Task: estimate the DFT (r2SCAN) result for Sc3Mg12Ag (P4/mmm, No. 123).
Answer: energy above the convex hull 18 meV atom⁻¹, E_coh 2.26 eV/atom, N(EF) 0.55 per eV per atom, Sommerfeld constant without mass enhancement 20.6 mJ/(mol K²) and volumetric mass density 2.50 g cm⁻³

Task: estimate the DFT (r2SCAN) result for Cu4Au (Immm, No. 71).
Answer: energy above the convex hull 26 meV atom⁻¹, E_coh 3.81 eV/atom, N(EF) 0.28 per eV per atom, Sommerfeld constant without mass enhancement 3.30 mJ/(mol K²), volumetric mass density 11.75 g cm⁻³ and formation enthalpy with spin-orbit coupling -0.016 eV/atom